Calculated properties

| Formula | Symmetry | Method | Remark | Directional harmonic mean hole mass ⟨1/mh*⟩⁻¹ [m_0] |
|---|---|---|---|---|
| cubic NbK2AsO6 | No. 225 | mBJ | doubtful | 1.642 |